Q: What does r2SCAN give for the (100) surface of LiAg14In (Amm2)?
A: The H2O adsorption energy (r2SCAN) is -0.65 eV, the NH3 adsorption energy (r2SCAN) is -0.74 eV and the E_ads(H2O) − E_ads(NH3) (r2SCAN) is 0.090 eV.